{"formula": "Zn2Ti5O12", "sg": "P63mc", "xc": "HSE06", "cell volume [Å³]": 834.5, "number of formula units Z": 4, "volume per atom [Å³]": 10.98}
{"formula": "GaAl2P2As", "sg": "I-4m2, no. 119", "xc": "GFN1-xTB (tight binding)", "cell volume (12 atoms) [Å³]": 261.5}
{"formula": "YP5", "sg": "P21/m", "xc": "PET-OMat-S+D3(BJ) (machine-learned potential)", "cell volume (Z = 2) [Å³]": 232.4}
{"formula": "Fe2AgS3", "sg": "P21/c", "xc": "PBEsol", "remark": "doubtful", "cell volume [Å³]": 406.6, "number of atoms in the cell": 24}
{"formula": "HfTiC2", "sg": "P4/mmm, no. 123", "xc": "PET-OMAD-S (machine-learned potential)", "cell volume (4 atoms) [Å³]": 44.71}
{"formula": "WSi", "sg": "P4/nmm", "xc": "r2SCAN", "cell volume [Å³]": 55.96, "number of atoms in the cell": 4}
{"formula": "BaIr2Si2", "sg": "P21/c, no. 14", "xc": "r2SCAN", "cell volume [Å³]": 411.4, "number of atoms in the cell": 20}
{"formula": "CsNO2", "sg": "P3121", "xc": "r²SCAN+rVV10", "cell volume (12 atoms) [Å³]": 230.0, "volume per atom [Å³]": 19.17}
{"formula": "Li2MgTiO4", "sg": "C2, no. 5", "xc": "r2SCAN", "cell volume (Z = 2) [Å³]": 143.2, "volume per atom [Å³]": 8.950}
{"formula": "Y6Cu5Au", "sg": "Cmmm, no. 65", "xc": "r2SCAN", "cell volume (24 atoms) [Å³]": 508.8, "volume per atom [Å³]": 21.20}
{"formula": "CaCdO2", "sg": "P4/mmm", "xc": "r2SCAN", "cell volume (4 atoms) [Å³]": 53.40, "volume per atom [Å³]": 13.35}
{"formula": "Hf3Os2AuIn", "sg": "Cmmm, no. 65", "xc": "revTPSS", "cell volume [Å³]": 509.3, "number of atoms in the cell": 28}
{"formula": "ammonium chloride", "sg": "P-43m, no. 215", "xc": "r²SCAN0", "cell volume (Z = 1) [Å³]": 56.16}
{"formula": "Pt2B", "sg": "P63/mmc, no. 194", "xc": "AM05", "cell volume (Z = 2) [Å³]": 74.93, "volume per atom [Å³]": 12.49}
{"formula": "KCo2ScO4", "sg": "P-3m1, no. 164", "xc": "r²SCAN+rVV10", "cell volume [Å³]": 99.60, "number of atoms in the cell": 8}
{"formula": "CaIrSi", "sg": "Pnma", "xc": "r2SCAN", "cell volume (Z = 4) [Å³]": 213.5}